Simulation summary

We ran DFT (PBE) on B2 lithium auride and found that its unit cell volume is 31.06 Å³, its number of formula units Z is 1 and its volume per atom is 15.53 Å³.
We ran hybrid DFT (HSE06) on Ta2TiMo9 (space group Immm) and found that its cell volume V (Z = 2) is 377.6 Å³ and its volume per atom is 15.74 Å³.
We ran r²SCAN+rVV10 on LiI7 (space group P-1, no. 2) and found that its unit cell volume is 659.8 Å³, its number of formula units Z is 2 and its volume per atom is 41.24 Å³.
We ran vdW-DF3-opt2 on Rb2NbBr2I4 (space group I4/mmm) and found that its conventional cell volume is 666.4 Å³, its number of atoms in the cell is 18 and its volume per atom is 37.02 Å³.
When Ta3NbC4 (space group Cmmm) is calculated with DFT (PBE), the unit-cell volume is 179.8 Å³ and the number of formula units Z is 2.
We ran DFT (LDA) on Si3As4 (space group Fd-3m, no. 227) and found that its unit-cell volume (56 atoms) is 1083 Å³.
We ran DFT (r2SCAN) on Mg6GaGe2 (space group Immm, no. 71) and found that its unit cell volume is 392.8 Å³ and its number of formula units Z is 2.
When BaSr3Mg2As4 (space group Cm, no. 8) is calculated with DFT (PBEsol), the unit cell volume is 580.0 Å³ and the number of formula units Z is 2.